La2Zr2O5Te2 in I4/mmm / DFT-HSE06 / calculated least direct gap: 1.73 eV / calculated band gap with spin-orbit coupling: 1.41 eV / calculated least direct gap with spin-orbit coupling: 1.41 eV
SrYGa2 in P4/mmm / DFT-r2SCAN / width of hyperbolic range: 0.00 eV / mean interband ε2 from 800 to 2500 nm: 22